| compound | symmetry | theory | lightness (L*) | CIE a* | b* | chroma (C*ab) |
|---|---|---|---|---|---|---|
| La₈SiBi₃Te₄ | R-3m | r2SCAN+rVV10 | 64 | 0.00 | -2 | 2 |
| Ca₂P | I4/mmm | r2SCAN+rVV10 | 57 | 3 | -9 | 9 |
| Sr2ZnAs2 | P-6m2 | r2SCAN+rVV10 | 65 | 2 | -2 | 3 |
| V3Rh | Cmcm | DFT-r2SCAN | 83 | 2 | 4 | 4 |
| AcRh3Sn2 | P6/mmm | DFT-r2SCAN | 78 | 11 | 10 | 15 |
| FePt₂Au | R-3m | DFT-r2SCAN | 84 | 2 | 7 | 8 |
| BaRh₂GeAs | I4mm | DFT-r2SCAN | 72 | 3 | 7 | 8 |
| Hf₂FeRu | P4/mmm | DFT-r2SCAN | 75 | 0.00 | -3 | 3 |